Simulation summary

GeAsP (space group C2)
functional: HSE
calculated VBM–CBM gap: 2.13 eV

CrMo2Si (space group Ama2)
functional: r²SCAN
average distance from Cr to its 14 nearest neighbors: 2.766 angstrom